Crystal; Theory; Remark; Unit cell volume (6 atoms) [Å³]
t-zirconium dioxide; r²SCAN; doubtful: two programs disagree under PBEsol; 67.81